Calculated properties

According to r²SCAN+rVV10, amorphous As40S35Te25 (remark: a learned potential made the glass) has a mean Born charge (As) of 1.60 e, a mean Born charge (S) of -1.51 e and a mean Born charge (Te) of -0.42 e.
At the r²SCAN level, orthorhombic BaGe2Ni2 [Pnma, #62] shows an elastic constant (C44) of 25.0 GPa, an elastic constant (C55) of 31.2 GPa and an elastic constant (C66) of 33.6 GPa.